hexagonal TiTl$_{2}$Ge$_{3}$O$_{9}$ [P6$_{3}$/m] by r2SCAN meta-GGA => electron–LO-phonon coupling constant α$_{e}$ 4.05, polaronic binding energy of a conduction electron 180 meV, electron-polaron mass m$_{pol}$ 2.7 m0, α$_{h}$ 4.27, stabilisation energy of the hole polaron 195 meV, h⁺ polaron eff. mass 3.9 m0
monoclinic C$_{2}$HCsN$_{8}$ [Pc] by r2SCAN+rVV10 shifted to the HSE06 gap => refractive index at 589 nm in a direction 23° from the a axis 1.71, refractive index n$_{b}$ at 589 nm 1.71, 589 nm refractive index for polarization 18° off the c-axis 1.93
trigonal Sn$_{3}$Ag$_{8}$La [P3m1] by r2SCAN meta-GGA => resistivity–mean free path product along the worst axis 27.9 ×10⁻¹⁶ Ω m²
tetragonal RuFeTaZr [P4mm] by r2SCAN meta-GGA => Ta NQCC (absolute value) 85.0 MHz, highest Ta NQR frequency 18.2 MHz, EFG tensor eigenvalue V$_{zz}$ for Fe 1.56 ×10²¹ V/m², Fe-site field-gradient asymmetry parameter 0.00, EFG tensor eigenvalue V$_{zz}$ for Ru 0.62 ×10²¹ V/m², Ru-site field-gradient asymmetry parameter 0.00
C2/c BiO$_{2}$ (001) on top of P2$_{1}$/c La$_{2}$SiO$_{5}$ (010) by r2SCAN+rVV10 => work of separation 0.95 J/m^2, minimum distance across the interface d$_{min}$ 2.08 Å, interfacial dipole 0.91 eV
tetragonal Co$_{6}$NbTa [P4/mmm] by DFT-LDA => heat of formation -0.3 eV per atom
rhombohedral WZr$_{4}$C$_{5}$ [R$\bar{3}$m] by r2SCAN meta-GGA => K$_{0}$ 258 GPa
MgHgS2 [Cm], holes by r2SCAN with spin–orbit coupling => Seebeck coefficient α for a doping density of 1e+18/cm³ at 600 K 662 μV K⁻¹, Seebeck coefficient α for a doping density of 1e+19/cm³ at 600 K 464 μV K⁻¹, Seebeck coefficient α for a doping density of 1e+20/cm³ at 600 K 274 μV K⁻¹, Seebeck coefficient α for a doping density of 1e+21/cm³ at 600 K 126 μV K⁻¹